DFT results

With r2SCAN, we obtain for the Mössbauer hyperfine parameters of 189Os in Ti₆Os₇Al₁₆ (Fm-3m, No. 225) a mean isomer shift against a source of ¹⁸⁹Ir of -0.59 mm/s.